According to r2SCAN, IrAsP in P21 has a unit-cell volume of 197.0 Å³ and a number of atoms in the cell of 12. At the r2SCAN+rVV10 level, BaSrSn2Se4 in P2 shows a cell volume V of 504.0 Å³ and a number of formula units Z of 2. According to r2SCAN+SOC, La3Ga2 in I4/mmm has a cell volume V (10 atoms) of 283.7 Å³ and a volume per atom of 28.37 Å³. At the r2SCAN+D3(BJ) level, C5H7N3O3 in P2_1/c shows a unit-cell volume of 654.4 Å³ and a number of atoms in the cell of 72. According to BEEF-vdW, Cr5B3 in I4/mcm has a conventional cell volume (32 atoms) of 294.7 Å³. According to PBEsol, GaAlIn2PAs3 in Pmm2 has a cell volume of 197.0 Å³ and a number of formula units Z of 1. At the HSE06+D3(BJ) level, HfSe3 in P21/m shows a volume of the conventional unit cell (Z = 2) of 178.1 Å³ and a volume per atom of 22.26 Å³. According to LDA, SrTlO6I in P312 has a cell volume of 134.3 Å³ and a number of atoms in the cell of 9. According to r2SCAN, BaMg2Sb2 in P-3m1 has a unit cell volume (5 atoms) of 162.9 Å³. According to r2SCAN, Hf3In in P63/mmc has a unit cell volume (Z = 2) of 172.5 Å³. According to PBEsol, Pb2TiSnO6 in I4mm has a unit cell volume (Z = 2) of 258.2 Å³. At the r2SCAN level, AgCd2AlSe4 in Cm shows a unit cell volume of 428.6 Å³ and a number of atoms in the cell of 16. At the r2SCAN level, NiAs-type IrSn in P6_3/mmc shows a conventional cell volume (Z = 2) of 77.64 Å³ and a volume per atom of 19.41 Å³. At the r2SCAN level, Fe16SiC4 in C2/m shows a volume of the unit cell (42 atoms) of 430.9 Å³. At the MACE-MPA-0 (machine-learned potential) level, HgZn3S4 in P3m1 shows a unit-cell volume of 174.3 Å³ and a number of atoms in the cell of 8. At the rev-vdW-DF2 level, Ge3Se2Te in P3m1 shows a unit cell volume of 147.0 Å³ and a number of atoms in the cell of 6. At the SOGGA11 level, MoPd2Ir in Cmcm shows a unit-cell volume of 237.8 Å³ and a number of atoms in the cell of 16. According to r2SCAN, PbBiO2Br in Amm2 has a volume of the conventional unit cell (10 atoms) of 228.5 Å³. According to CHGNet 0.3.0 (machine-learned potential), MgY2Al in Fm-3m has a unit cell volume (16 atoms) of 407.3 Å³. According to r2SCAN+rVV10, AgInTeS in I2_12_12_1 has a volume of the conventional unit cell (16 atoms) of 454.2 Å³ and a volume per atom of 28.39 Å³. According to SG4, Ag5Cu4 in I4/mmm has a cell volume V of 259.1 Å³, a number of formula units Z of 2 and a volume per atom of 14.40 Å³. According to r2SCAN+rVV10, Ga2Te2Se in Cc has a cell volume V (Z = 4) of 574.4 Å³. At the PET-MAD-S 1.6 (machine-learned potential) level, zinc oxide shows a unit cell volume of 47.22 Å³, a number of atoms in the cell of 4 and a volume per atom of 11.80 Å³. At the MACE-MPA-0 (machine-learned potential) level, aluminum monoxycarbide in P-6m2 shows a cell volume (Z = 1) of 43.81 Å³. At the r2SCAN+D4 level, sulfur tetrachloride in P-1 shows a cell volume of 290.7 Å³ and a number of formula units Z of 2. At the HISS level, FrPdS2 in Cmcm shows a unit cell volume of 600.8 Å³ and a number of atoms in the cell of 16. At the PBE level, Mn2SeTe in P-6m2 shows a cell volume V of 85.12 Å³ and a number of formula units Z of 1. At the r2SCAN level, ditungsten carbide in Pnnm shows a unit cell volume of 74.59 Å³ and a number of formula units Z of 2. At the r2SCAN level, AlSi6 in Pmma shows a volume of the conventional unit cell (Z = 10) of 1392 Å³ and a volume per atom of 19.88 Å³. At the PBE+U level, CsScMnF6 in Imma shows a unit cell volume (Z = 4) of 666.4 Å³. According to r2SCAN+rVV10, alpha-manganese molybdate in C2/m has a conventional cell volume (48 atoms) of 669.6 Å³. According to MACE-MPA-0 (machine-learned potential), W7Co6 in R-3m has a unit-cell volume (hexagonal axes) of 514.7 Å³ and a number of formula units Z of 3.